First-principles data

Task: estimate the SevenNet-l3i5 (machine-learned potential) result for HgZn7Se8 (Pm, no. 6).
Answer: volume of the unit cell 392.9 Å³ and number of formula units Z 1

Q: What does SevenNet-l3i5 (machine-learned potential) give for Y2STeH2 (P-3m1)?
A: The volume of the unit cell (6 atoms) is 105.5 Å³.

Task: estimate the DFT (r2SCAN) result for Ta4GeC2Sb2 (P63/mmc, no. 194).
Answer: volume of the unit cell 310.7 Å³ and number of atoms in the cell 18

Task: estimate the BLYP result for Zn2TeS (P-4m2, no. 115).
Answer: volume of the unit cell 104.7 Å³, number of formula units Z 1 and volume per atom 26.18 Å³

Task: estimate the DFT (PBE) result for Cs (P63/mmc).
Answer: volume of the unit cell (2 atoms) 235.8 Å³

Task: estimate the DFT (r2SCAN) result for PbHg3Se3Te (Pmm2, no. 25).
Answer: volume of the unit cell 268.4 Å³ and number of atoms in the cell 8

Q: What does hybrid DFT (HSE06) give for Mg2Zn3S2O3 (P1, no. 1)?
A: The volume of the unit cell (Z = 1) is 149.0 Å³.

Task: estimate the hybrid DFT (HSE06) result for In3Te2S2 (C2/m, no. 12).
Answer: volume of the unit cell 372.9 Å³ and number of atoms in the cell 14

Q: What does PBE+D3(BJ) give for GeSSe (P63mc, no. 186)?
A: The volume of the unit cell (Z = 2) is 124.9 Å³.

Q: What does DFT (r2SCAN) give for Sc2Ni2Pd2ZnCd (P-4m2)?
A: The volume of the unit cell is 123.7 Å³, the number of formula units Z is 1 and the volume per atom is 15.47 Å³.

Task: estimate the DFT (PBEsol) result for V3Ag (Cmmm, no. 65).
Answer: volume of the unit cell 111.2 Å³, number of formula units Z 2 and volume per atom 13.90 Å³

Task: estimate the optB86b-vdW result for Na7Co2O6 (C2/c).
Answer: volume of the unit cell 853.2 Å³ and number of atoms in the cell 60

Q: What does DFT (r2SCAN) give for BaTa3NbO6 (Pmmm, no. 47)?
A: The volume of the unit cell (11 atoms) is 143.6 Å³.

Task: estimate the DFT (r2SCAN) result for mullite-type Bi2Ga4O9.
Answer: volume of the unit cell 392.7 Å³ and number of formula units Z 2

Task: estimate the r2SCAN+rVV10 result for YZn3Sb3 (P63/mmc, no. 194).
Answer: volume of the unit cell (14 atoms) 361.6 Å³

Task: estimate the DFT (PBEsol) result for AlBP2 (P-4m2, no. 115).
Answer: volume of the unit cell 62.72 Å³ and number of atoms in the cell 4

Task: estimate the DFT (r2SCAN) result for Mg3Ni2Ge (Fd-3m).
Answer: volume of the unit cell 1467 Å³ and number of atoms in the cell 96

Task: estimate the DFT (r2SCAN) result for SrCaHf2O6 (P4/mmm, no. 123).
Answer: volume of the unit cell (10 atoms) 137.8 Å³

Task: estimate the DFT (PBE) result for AlGaO3 (R-3, no. 148).
Answer: volume of the unit cell (hexagonal axes) 282.8 Å³ and number of formula units Z 6

Q: What does MACE-MPA-0 (machine-learned potential) give for La2Ru2Al (C2/c, no. 15)?
A: The volume of the unit cell (Z = 4) is 443.5 Å³ and the volume per atom is 22.18 Å³.

Q: What does r2SCAN+rVV10 give for Sc3Si2B4 (P-62m, no. 189)?
A: The volume of the unit cell (Z = 1) is 107.7 Å³.

Q: What does DFT (PBE) give for Mg2SiO4 (Fd-3m)?
A: The volume of the unit cell (Z = 8) is 546.3 Å³.

Task: estimate the DFT (r2SCAN) result for CdZn4O5 (I-4, no. 82).
Answer: volume of the unit cell 251.3 Å³ and number of formula units Z 2

Q: What does rVV10 give for Hf4Se7Te (P3m1)?
A: The volume of the unit cell is 317.4 Å³ and the number of formula units Z is 1.

Task: estimate the DFT (r2SCAN) result for NbNi2Al5 (I4/mmm, no. 139).
Answer: volume of the unit cell 220.8 Å³ and number of formula units Z 2

Q: What does DFT (r2SCAN) give for YAlGe (P63/mmc, no. 194)?
A: The volume of the unit cell is 249.2 Å³ and the number of formula units Z is 4.

Q: What does MACE-MPA-0 (machine-learned potential) give for La2NiGa4Ge2 (I4/mmm)?
A: The volume of the unit cell (18 atoms) is 380.5 Å³.

Q: What does DFT (r2SCAN) give for CdMgZn4Te6 (Cm, no. 8)?
A: The volume of the unit cell is 731.4 Å³, the number of atoms in the cell is 24 and the volume per atom is 30.47 Å³.

Q: What does DFT (r2SCAN) give for Pd2Ag2AuIn2 (C2/m, no. 12)?
A: The volume of the unit cell (Z = 2) is 248.6 Å³.

Q: What does DFT (PBEsol) give for Ge4S4SeTe3 (R3m, no. 160)?
A: The volume of the unit cell (hexagonal axes) is 837.7 Å³, the number of atoms in the cell is 36 and the volume per atom is 23.27 Å³.

Q: What does PET-MAD-S 1.6 (machine-learned potential) give for 1T-lithium titanium disulfide?
A: The volume of the unit cell is 63.33 Å³ and the number of atoms in the cell is 4.

Q: What does DFT (r2SCAN) give for TiTa2C3 (P-3m1, no. 164)?
A: The volume of the unit cell is 65.09 Å³ and the number of formula units Z is 1.